Computed values

MgZrNiZn in #216 by r2SCAN → N(E_F) 0.48 per eV per atom
PdSnSe4 in #10 by r²SCAN+rVV10 → N(E_F) 0.10 per eV per atom